## rhombohedral AlCdSbSe (R3m, no. 160)
r²SCAN results
bulk modulus: 53 GPa

## La2Zr2O7 (Fd-3m)
vdW-DF-cx results
bulk modulus: 168 GPa
measured: bulk modulus 171 GPa (pyrochlore, 298 K, value for fully dense material, ultrasonic pulse-echo)

## rhombohedral As₂O₉SrTa₂ (R3̄m, no. 166)
r²SCAN results
bulk modulus: 42 GPa

## tetragonal BaCu₂Sb₂ (P4/nmm, no. 129)
r²SCAN results
bulk modulus: 63 GPa

## tetragonal As₂LaO₈Y (I4̄, no. 82)
r²SCAN results
bulk modulus: 147 GPa

## orthorhombic B₇CrY₃ (Cmcm, no. 63)
r²SCAN results
bulk modulus: 165 GPa

## rhombohedral BiCa₂Rh₃ (R3̄m, no. 166)
r²SCAN results
bulk modulus: 110 GPa

## γ0-Li₂MgO₄Si
r²SCAN results
bulk modulus: 92 GPa

## tetragonal CaLi₂O₄Si (I4̄2m, no. 121)
r²SCAN results
bulk modulus: 103 GPa

## MgCu2-type BaPd₂
r²SCAN results
bulk modulus: 82 GPa

## Cu2ZnHfS4 (Pmn21)
PET-OMat-S+D3(BJ) (machine-learned potential) results
bulk modulus: 81 GPa

## rhombohedral CsLaTe₂ (R3̄m, no. 166)
r2SCAN+rVV10 results
bulk modulus: 28 GPa